[r²SCAN] L12 Ag₃Mg [Pm-3m]: lowest ω_opt(Γ) (< 0 if imaginary) = 100.5 cm^-1